Simulation summary

We ran r²SCAN on WPdAu in P4/nmm and found that its real relative permittivity (n² − k²) at 633 nm is -10 and its imaginary part of the relative permittivity at 633 nm is 26.